DFT results

crystal	case	theory	heat of solution of Cr on W's site [eV]	heat of solution of Cr on W's site at saturation [eV]	change of volume by one atom of Cr on W's site [Å³]
alpha-tungsten silicide	chromium dissolved at low concentration	PBEsol	-1.19	0.26	-4.2